Simulation summary

HSE06 hybrid DFT predicts that CsSbBr6 (R-3) has a unit cell volume (hexagonal axes, Z = 3) of 944.9 Å³.
DFT (PBE) predicts that Cs₃TiCl₄F₂ (I4/mmm) has a unit cell volume of 649.6 Å³ and a number of formula units Z of 2.
PET-MAD-S 1.6 (machine-learned potential) predicts that GaAlInH₉ (P3m1) has a unit cell volume (12 atoms) of 136.2 Å³.
HSE06 hybrid DFT predicts that ordered Cd₀.₄Mg₀.₆S₀.₆Se₀.₄ (R3m) has a unit cell volume (hexagonal axes) of 754.8 Å³ and a number of atoms in the cell of 30.